Calculated properties

When V3Ni10Zn in #12 is calculated with r²SCAN, the conventional cell volume is 614.9 Å³ and the number of formula units Z is 4.

When SrPt3Ga2 in #191 is calculated with r²SCAN+SOC, the unit cell volume (Z = 1) is 109.7 Å³.

We ran PET-OMAD-S (machine-learned potential) on In2Ga2AlP2As3 in #8 and found that its cell volume is 474.4 Å³ and its number of formula units Z is 2.

When LiCa7Te8F48 in #107 is calculated with r²SCAN0, the cell volume V (128 atoms) is 2523 Å³ and the volume per atom is 19.71 Å³.

We ran PET-OMat-S (machine-learned potential) on CaSc2Ni3 in P4/mmm and found that its unit-cell volume (Z = 1) is 103.3 Å³.

We ran r²SCAN on LiBe4H4(BH4)5 in I-4 and found that its conventional cell volume is 680.0 Å³ and its number of formula units Z is 2.

We ran GGA-PBEsol on matlockite-type SrFBr and found that its volume of the conventional unit cell (Z = 2) is 127.6 Å³.

We ran HSEsol+SOC on CrB-type NbB in #63 and found that its unit cell volume (Z = 4) is 88.91 Å³.

When Rb2Fe2O3 in Pnma is calculated with PBE+U, the unit cell volume (28 atoms) is 619.4 Å³.

We ran r²SCAN+U on Ni5HfO4(BO3)2 in #62 and found that its conventional cell volume (Z = 4) is 703.4 Å³.

When RbNi4O8 in #63 is calculated with r²SCAN+rVV10, the volume of the conventional unit cell is 728.0 Å³ and the number of atoms in the cell is 52.

We ran r²SCAN on Li2MgTa2O7 in #2 and found that its unit-cell volume is 140.5 Å³ and its number of atoms in the cell is 12.